Mn(H₂PO₄)₂ (space group C2/c)
functional: r²SCAN+U+rVV10
volume of the conventional unit cell: 567.0 Å³
number of formula units Z: 4
volume per atom: 9.450 Å³